DFT results

RbNaFe2O4 [Pc, #7]
functional: r2SCAN
total magnetic moment per formula unit: 0.00 μB

Tl2Hg4AlBr3Cl6 [P1, #1]
functional: HSEsol
total magnetic moment per formula unit: 0.00 μB